Simulation summary

r2SCAN gives trigonal In$_3$Ga$_3$Sb$_5$As (P3m1) a unit cell volume of 371.1 Å³, a number of formula units Z of 1 and a volume per atom of 30.92 Å³.
LDA gives tetragonal intermetallic Y$_2$CuZn$_4$Ga$_3$ (P$\bar{4}$m2) a cell volume V of 166.1 Å³ and a number of atoms in the cell of 10.
r2SCAN gives cubic intermetallic W$_4$Ta$_7$Mo$_5$ (P$\bar{4}$3m) a conventional cell volume (16 atoms) of 266.1 Å³ and a volume per atom of 16.63 Å³.
r2SCAN+rVV10 predicts that rhombohedral PdAs$_2$Se$_2$ (R$\bar{3}$m) has a unit cell volume (hexagonal axes, Z = 3) of 309.8 Å³ and a volume per atom of 20.65 Å³.
MACE-MPA-0 (machine-learned potential) gives trigonal lanthanum yttrium scandium oxide LaYSc$_2$O$_6$ (P$\bar{3}$m1) a unit cell volume of 145.4 Å³, a number of formula units Z of 1 and a volume per atom of 14.54 Å³.
PBE predicts that AlBAs2 (P-4m2) has a unit cell volume of 74.15 Å³ and a number of formula units Z of 1.
r2SCAN+rVV10 gives trigonal sodium indium sulfide Na$_7$InS$_3$ (P$\bar{3}$m1) a cell volume V of 533.7 Å³ and a number of formula units Z of 2.
MACE-MPA-0 (machine-learned potential) predicts that trigonal InBNSb (P3m1) has a volume of the unit cell of 74.13 Å³ and a number of atoms in the cell of 4.
r2SCAN predicts that triclinic Cu$_3$SiO$_3$ (P1) has a unit cell volume (70 atoms) of 877.1 Å³.
MACE-MPA-0 (machine-learned potential) gives TiPdCu2 (Pmmn) a cell volume of 110.6 Å³ and a number of atoms in the cell of 8.
r2SCAN predicts that tetragonal intermetallic UScTc$_2$ (P4/mmm) has a unit cell volume of 71.88 Å³ and a number of formula units Z of 1.
r2SCAN gives K2Os(NO)(NO2)2Cl3 (P21/m) a cell volume of 530.9 Å³ and a number of atoms in the cell of 28.
HSE12s predicts that orthorhombic HfZr$_2$Pt$_3$Ni$_3$Zn$_3$ (Imm2) has a unit-cell volume of 367.3 Å³ and a number of formula units Z of 2.
BLYP gives wurtzite GaP (P63mc) a unit cell volume of 87.75 Å³ and a number of formula units Z of 2.
r2SCAN+rVV10 predicts that tetragonal AgAl$_3$P$_2$Te$_2$ (P$\bar{4}$m2) has a unit cell volume of 199.6 Å³ and a number of formula units Z of 1.
EAM (force field) gives PdPt3 (Pm-3m) a cell volume V of 59.63 Å³, a number of atoms in the cell of 4 and a volume per atom of 14.91 Å³.
PBEsol predicts that orthorhombic intermetallic Sc$_3$In$_5$ (Cmmm) has a volume of the conventional unit cell (Z = 2) of 349.7 Å³ and a volume per atom of 21.85 Å³.
PBEsol predicts that tetragonal AgSbHF$_5$ (I4mm) has a conventional cell volume of 285.7 Å³ and a number of formula units Z of 2.
PBE gives orthorhombic Ga$_6$P$_5$As (Pmm2) a volume of the conventional unit cell (Z = 1) of 255.5 Å³ and a volume per atom of 21.29 Å³.
r2SCAN gives monoclinic lithium tantalum selenide LiTaSe$_3$ (C2) a cell volume (20 atoms) of 470.2 Å³ and a volume per atom of 23.51 Å³.
PBE predicts that orthorhombic Al$_2$In$_2$PAs$_3$ (Pmm2) has a unit-cell volume of 204.6 Å³ and a number of formula units Z of 1.
HSE06 gives hexagonal calcium silver copper phosphide Ca$_2$AgCuP$_2$ (P$\bar{6}$m2) a unit-cell volume (6 atoms) of 119.3 Å³.
r2SCAN+rVV10 gives MgSO3·6H2O (R3) a unit cell volume (hexagonal axes, 69 atoms) of 594.1 Å³.
LAK gives C15 ZrCo$_2$ (Fd$\bar{3}$m) a volume of the conventional unit cell (24 atoms) of 362.4 Å³.